Calculated properties

Formula & Functional & Ec(second layer) - Ec(first layer) [eV] & Ev(first layer) - Ev(second layer) [eV] & Calculated bandgap of the first layer [eV] & Calculated bandgap of the second layer [eV] \\
\hline
Si0.34375Ge0.65625/Si0.1875Ge0.8125 on Ge(001) & HSE06 + spin-orbit coupling & 0.171 & -0.084 & 0.737 & 0.824 \\
InAlAs (In fraction 0.375)–GaAsSb (Sb fraction 0.3125) heterointerface, coherently strained to (001)-oriented In0.9375Ga0.0625P & HSE06 + spin-orbit coupling & -0.332 & -0.644 & 1.665 & 0.689 \\